| compound | space group | case | theory | remark | result |
|---|---|---|---|---|---|
| beta-silicon nitride | P63/m, No. 176 | B_Si–P_Si complex | r²SCAN | some electrons of B_Si–P_Si(-4) may be the host's own; B_Si–P_Si(-4) may not be converged | metastable trap level Et − Ev (-3/-4) 5.02 eV |
| LiSr4In3 | R-3m | (11-20) surface | r²SCAN+rVV10 | - | γ_surf 0.66 J/m^2 |
| Sr3GaN3 | P63/m | at 600 K | r²SCAN | - | κ_lat 2.6 W/mK; lattice contribution to thermal conductivity in the isotopically pure limit 2.6 W/mK; lattice contribution to the thermal conductivity with 100 nm grains 1.9 W/mK; lattice heat diffusivity 1.3 mm²/s; isochoric volumetric heat capacity 2.07 MJ/(m³ K); heat-capacity-weighted anharmonic linewidth-to-frequency ratio in percent 5.1 |
| La2MnO2Se2 | Cmc21, No. 36 | - | HSE06 | - | calculated band gap 2.69 eV |
| CsMgH3 | R-3m | interstitial Mg | r²SCAN with HSE06 band edges | further charges may be stable | trap level Et − Ev (+2/+1) 2.65 eV; trap depth Ec − Et (+2/+1) 1.03 eV; trap level Et − Ev (+1/0) 3.06 eV; trap depth Ec − Et (+1/0) 0.62 eV |
| EuN5Np4 | R-3m, No. 166 | - | r²SCAN | - | Fermi-level DOS including spin-orbit effects 0.85 per eV per atom |
| Al4IrNi2Ru | Pmm2, No. 25 | - | GGA-PBEsol | without LO-TO splitting | maximum zone-center phonon frequency (no LO-TO splitting) 384 1/cm |
| scandium iodide | R-3, No. 148 | (0001) biaxial strain, ε = -1.5% | r²SCAN+D3(BJ) | - | lowest zone-centre optic mode frequency (negative when imaginary) 46.08 1/cm |
| La2O6SnSr | R3, No. 146 | (0001) biaxial strain, ε = +1% | GGA-PBEsol | - | effective mass of electrons 0.54 mₑ |
| ZrO2-Ta2O5-Nb2O5-GeO2 glass (19.3 mol% Ta2O5, 18.6 mol% Nb2O5 and 13.8 mol% GeO2, balance ZrO2) | - | - | r²SCAN+rVV10 | a learned potential made the glass | cv (harmonic, 100 K) 0.164 J/g·K; cv (harmonic, 150 K) 0.249 J/g·K; cv (harmonic, 200 K) 0.314 J/g·K; cv (harmonic, 250 K) 0.363 J/g·K; cv (harmonic, 300 K) 0.399 J/g·K; cv (harmonic, 400 K) 0.447 J/g·K |
| C8H10MnN12 | P-1, No. 2 | - | r²SCAN+rVV10 | - | minimum nitrogen–hydrogen bond distance d_min 1.01 Å; minimum carbon–hydrogen bond distance d_min 1.08 Å; first-neighbor distance r(N–N) 1.15 Å; minimum carbon–nitrogen bond distance d_min 1.32 Å; minimum manganese–nitrogen bond distance d_min 2.22 Å |
| AlMgO4Sc | Imma, No. 74 | point defect F_i^{0}, 28-atom host supercell | GGA-PBEsol | - | total magnetic moment per cell 1 μ_B; largest atomic spin magnetic moment 0.413 μ_B |
| HoBi2O4I | P4/mmm | - | r²SCAN | - | rms vibrational amplitude of holmium along a single axis at T = 0 K 0.032 Å; rms vibrational amplitude of bismuth along a single axis at T = 0 K 0.030 Å; rms vibrational amplitude of oxygen along a single axis at T = 0 K 0.056 Å; rms vibrational amplitude of iodine along a single axis at T = 0 K 0.044 Å |
| Au2BaGaMg | I-4m2, No. 119 | (100) face, 4.4 Å thick film | HSE06 | doubtful: it includes the strain energy of another functional's geometry | γ_surf 0.72 J/m^2 |
| KNaS3 | Cmc21, No. 36 | - | r²SCAN+rVV10 | - | electron DOS mass mde 1.1 mₑ; Nc at 300 K 3.1e+19 cm⁻³; gap to the next-higher conduction band 1.05 eV; hole mass 4.6 mₑ; hole density-of-states effective mass 6.3 mₑ; valence band effective density of states Nv at 300 K 4e+20 cm⁻³ |
| HgCdTe2 | Pbcn | - | r²SCAN+rVV10 | without LO-TO splitting | maximum zone-center phonon frequency (no LO-TO splitting) 194 1/cm |
| largely disordered NiPb/amorphous Al2O3 interface, with 7 O/nm² at the interface | - | - | r²SCAN | a learned potential made the glass | work function of the separated electrode 4.229 eV |
| Rh7Ti | Fm-3m, No. 225 | (001) biaxial strain, ε = +2% | HSE06 | - | lowest zone-centre optic mode frequency (negative when imaginary) 111.4 1/cm |
| Bi2Cs2MgYb | P-4m2, No. 115 | - | HSE06 | - | calculated band gap 1.17 eV |
| Mo2N3Zr | P4/nmm, No. 129 | - | PET-OMat-S (machine-learned potential) | - | lowest zone-centre optic mode frequency (negative when imaginary) -91.56 1/cm |
| P-4m2 CdZnTe2(001) [zincblende (100)] with an I4/mmm Sr2TiO4(001) overlayer | - | - | r²SCAN+rVV10 | - | interface separation energy 0.78 J/m^2; shortest distance across the interface 1.90 Å; interfacial dipole energy -2.49 eV |
| CN2Ta3Zr3 | P3m1, No. 156 | with the lattice vectors of Ta3Nb3CN2 | HSE06 | - | density of states within about 0.2 eV of the Fermi energy 0.377 states/eV per atom |
| CCaFe2Si | Cmcm, No. 63 | - | r²SCAN | - | net magnetization 0.00 μB/atom |
| P63/mmc NiAs(10-10) with a Fm-3m Pd(111) overlayer | - | - | r²SCAN+rVV10 | - | interface separation energy 2.99 J/m^2; shortest distance across the interface 2.29 Å; Φ(Pd) − Φ(NiAs) 0.24 eV |